* pseudobrookite Sc$_2$TiO$_5$: r2SCAN vibrational entropy (50 K) 4.0 J/(mol K), vibrational entropy (100 K) 23.2 J/(mol K), vibrational entropy (200 K) 79.2 J/(mol K), vibrational entropy (298 K) 132.0 J/(mol K), vibrational entropy (600 K) 250.4 J/(mol K), vibrational entropy (1000 K) 346.4 J/(mol K)
* AlB2-type ScB$_2$: r²SCAN, harmonic, at constant volume harmonic heat capacity at 298 K by r2SCAN 48.0 J/(mol K)
* Ir2Pt (space group Immm): r2SCAN lowest optical phonon at the zone centre (negative if imaginary) 108.1 cm⁻¹, mean linear thermal expansion coefficient at 300 K 7.271 10⁻⁶/K, mean Grüneisen parameter at 300 K 2.630, heat capacity at constant pressure at 300 K 75.90 J/(mol K), entropy at 298.15 K 113.49 J/(mol K)
* monoclinic La$_3$RhPd (space group P2$_1$/c): r2SCAN energy above hull 28 meV/atom, cohesive energy 4.95 eV/atom, states at Fermi level 0.84 per eV per atom, unenhanced Sommerfeld coefficient 9.90 mJ/(mol K²), density 7.30 g/cm³
* antifluorite Na2Se (space group Fm-3m): PET-OMAD-S (machine-learned potential) mean linear thermal expansion coefficient at 300 K 31.00 10⁻⁶/K, mean Grüneisen parameter at 300 K 1.439, heat capacity at constant pressure at 300 K 74.88 J/(mol K), entropy at 298.15 K 113.31 J/(mol K)
* cubic RhNiP (space group F-43m), using the CuNiP cell parameters: PBEsol+DMFT electronic heat capacity coefficient γ 3.708 mJ/(mol K²)
* orthorhombic K$_2$GdF$_5$ (space group Pnma): r2SCAN vibrational entropy (50 K) 22.4 J/(mol K), vibrational entropy (100 K) 75.2 J/(mol K), vibrational entropy (200 K) 169.6 J/(mol K), vibrational entropy (298 K) 239.2 J/(mol K), vibrational entropy (600 K) 371.2 J/(mol K), vibrational entropy (1000 K) 471.2 J/(mol K)
* tetragonal ordered Hf$_{0.5}$Zr$_{1.5}$Ag (space group P4mm): r2SCAN energy above hull 0.0 meV/atom, cohesive energy 4.96 eV/atom, states at Fermi level 0.47 per eV per atom, unenhanced Sommerfeld coefficient 3.33 mJ/(mol K²), density 8.76 g/cm³, formation energy with spin-orbit coupling -0.102 eV/atom
* rhombohedral Mg$_6$NbGa$_{12}$ (space group R-3): r2SCAN energy above hull 138 meV/atom, cohesive energy 2.73 eV/atom, states at Fermi level 0.43 per eV per atom, unenhanced Sommerfeld coefficient 19.2 mJ/(mol K²), density 5.28 g/cm³
* Y3MgAu3In2 (space group Amm2): r2SCAN energy above hull 0.0 meV/atom, cohesive energy 4.08 eV/atom, states at Fermi level 0.50 per eV per atom, unenhanced Sommerfeld coefficient 10.62 mJ/(mol K²), density 9.03 g/cm³, formation energy with spin-orbit coupling -0.867 eV/atom
* CoNi15Zn4 (space group P4/mmm): r2SCAN energy above hull 16 meV/atom, cohesive energy 4.11 eV/atom, states at Fermi level 0.65 per eV per atom, unenhanced Sommerfeld coefficient 30.4 mJ/(mol K²), density 9.12 g/cm³
* monoclinic Ir$_2$NiPtCu$_6$ (space group Pm): PBEsol+DMFT electronic heat capacity coefficient γ 19.02 mJ/(mol K²)